First-principles data

compound	symmetry	system	method	mobility of electrons at 600 K by AMSET along the second-best axis [cm²/(V s)]	share of polar phonons in the pure crystal's scattering of electrons at 600 K [%]	rate at which polar phonons scatter electrons in the pure crystal at 600 K [per ps]	mobility with 10¹⁹ electrons per cm³ at 600 K by AMSET [cm²/(V s)]	conductivity with 10¹⁹ electrons per cm³ at 600 K by AMSET [S/cm]	peak power factor with electrons at 600 K by AMSET along the best axis [μW/(cm K²)]
cinnabar-type HgSe	P3221	temperature: 600, carriers: electrons, doping: 19	DFT-r2SCAN	20	98	176.1	25	40	8.2